First-principles data

- Al4SbSiTe3 (space group P3m1): r2SCAN+D4 formation energy -0.32 eV per atom
- Ba2RhZn3Sn4 (space group P-4m2): DFT-r2SCAN reflectance (450 nm) 47 %, reflectance (550 nm) 58 %, reflectance (633 nm) 59 %, reflectance (650 nm) 58 %
- CsMnSe2 (cesium manganese selenide) (space group I-4m2): BEEF-vdW net magnetic moment 1.00 μB per atom
- KCuF2 (potassium copper fluoride) (space group I-42d): mBJ hole mass (harmonic mean over directions) 8.617 m_e
- aluminum arsenate (AlAsO4) (space group Cmmm), calculated at 600 K: DFT-r2SCAN median free path (heat carriers) 21 nm, median speed (heat carriers) 4.9 km/s, median lifetime (heat carriers) 3.7 ps
- Cu6Fe2SnS8 (space group P-4m2), (110) surface, ending in half a plane of Cu over 2 S, from the bulk band edges: DFT-HSE06 surface ionization energy 5.87 eV
- ZrGe2O6 (space group C2/c): DFT-r2SCAN elastic constant (C11) 139 GPa, elastic constant (C12) 69.5 GPa, elastic constant (C13) 39.9 GPa, elastic constant (C22) 151 GPa, elastic constant (C23) 54.8 GPa, elastic constant (C33) 155 GPa
- Zr-Nb-Cd compound ZrNb2Cd (space group P42/mmc): r2SCAN-L density of states within about 0.4 eV of the Fermi level 1.180 states/eV per atom
- Bi2SbGaS6 (space group R3m), 3 GPa: BEEF-vdW calculated smallest direct gap 0.616 eV
- scandium(III) sulfide (Sc2S3) (space group Pnma): DFT-r2SCAN mean phonon frequency (Sc) 199 cm-1, mean phonon frequency (S) 235 cm-1
- Ge(SeO3)2 (space group P21/c), substitutional C on the O site (C_{O}), at (0.28, 0.16, 0.98) on a 4e lattice site: r2SCAN with HSE06 band edges unpaired electrons (charge -2) 0.00
- Rb3AuI2 (rubidium gold iodide) (space group I4/mmm): HISS+SOC lowest optical phonon at the zone centre (negative if imaginary) 18.88 cm⁻¹
- Mg-Ta-Co compound MgTaCo2 (space group P4/mmm): DFT-r2SCAN (remark: metallic, and in good metals electrons carry most of the heat) bulk over shear modulus 1.44, longitudinal sound speed 4.92 km/s, transverse sound speed 2.95 km/s, mean sound speed 3.27 km/s, Debye temperature 398 K, minimum lattice thermal conductivity 1.0 W/(m K)
- Na2YCuF8 (sodium yttrium copper fluoride) (space group P-1): DFT-HSE06 calculated least direct gap 3.66 eV, calculated band gap with spin-orbit coupling 3.65 eV
- Na2ScAgF6 (sodium scandium silver fluoride) (space group R3), substitutional O on the F site (O_{F}) (4-fold site), 1 of 24 replaced: DFT-PBEsol substitution energy 3.24 eV
- Si (111) covered by ZrSe2 (0001): r2SCAN+rVV10 shortest distance across 2.37 Å